Simulation summary

Compound, Symmetry, Case, Method, Remark, Result
cesium hexachloroplutonate(IV), P-3m1, -, r2SCAN+rVV10, -, nearest neighbours (Pu–Cl) 2.60 Å; nearest neighbours (Cs–Cl) 3.63 Å
Sc6RuBi2, P-62m, -, r2SCAN meta-GGA, -, site moments (Ru) 0.07 μB
corundum (aluminum(III) oxide), -, O vacancy paired with Si at the Al position (V_O–Si_Al), PBE0, Si_Al–v_O can rearrange into a lower defect; some electrons of Si_Al(-2) may be the host's own, binding energy (positive if they attract) (Si_Al(-2) + v_O(0) → Si_Al–v_O(-2)) 2.60 eV
BiScS2, P2/c, -, r2SCAN+rVV10, -, "band centre from the Fermi level (filled shells, S 3p) -3.29 eV"
MgScZr, P4/nmm, -, MACE-MPA-0 (machine-learned potential), -, elastic constant C44 43.72 GPa; Poisson's ratio (Hill average) 0.258; longitudinal speed of sound in a polycrystal 4.755 km/s; transverse speed of sound in a polycrystal 2.718 km/s; elastic Debye temperature 314.3 K
CsCdTe2, P2_1/c, (111)-oriented surface, r2SCAN+rVV10, perhaps lowered by a distortion, surface energy 0.18 J/m2
FeCo5Ga6, Immm, -, r2SCAN meta-GGA, -, field gradient Vzz (Fe) -0.42 ×10²¹ V/m²; field gradient's asymmetry (Fe) 0.97
SrIrNi, Imma, -, HISS, -, density of states within about 0.2 eV of the Fermi level 0.390 states/eV per atom
SrCa2YTe4, P2/m, -, r2SCAN+rVV10, -, shear modulus 28.4 GPa; Young's modulus 70.7 GPa; Poisson ratio 0.24; density 4.97 g/cm³; hydrostatic bulk modulus 46.0 GPa; universal anisotropy index 1.2
LiVTe2, P6_3/mmc, -, PBEsol+DMFT, -, largest lasting moment of a d shell in the paramagnet 0.445 μB; largest instantaneous moment of a d shell 2.095 μB
CdInSbTe, R3m, -, "Meep, on r2SCAN+rVV10 with the gap of HSE06", -, wire-grid extinction ratio at 365 nm 23.8 dB; wire-grid transmittance at 365 nm 68 %
K3In2Br5, I4/mmm, +2.25% shear strain between [110] and [001], r2SCAN+SOC, -, energy relative to the unstrained cell 0.200 meV/atom; shear stress 0.079 GPa
CsPO2N2H4, P43212, -, r2SCAN meta-GGA, -, electron effective mass 0.45 m_e
Ba3In2Te6, C2/c, -, r2SCAN+rVV10, -, volume 38.6 Å³/atom
I4_1/amd titanium dioxide (101) with a Pm-3m HfRu(110) overlayer, -, -, r2SCAN+rVV10, -, shortest distance across 1.98 Å; interface dipole -0.58 eV
silicon(111) contacted by bismuth, -, -, r2SCAN meta-GGA, -, interface energy 0.48 J/m²